DFT results

Pd8SnGe2 [Immm] by r²SCAN -> minimum palladium–germanium bond distance d_min 2.53 Å, minimum palladium–tin bond distance d_min 2.69 Å
Y4Sb2AsSe [#10] by r2SCAN+rVV10 -> maximum ρλ over the transport axes 29.1 ×10⁻¹⁶ Ω m²
Mn3AlAs3 [Cmcm] by r2SCAN+rVV10 -> atomic volume 17.5 Å3/atom
Tl4Sb2S5 [Cm] by r2SCAN+rVV10 shifted to the HSE06 gap -> n(589 nm) for E ⊥ bc 3.34, index of refraction along b at a wavelength of 589 nm 3.47, refractive index nc at 589 nm 3.57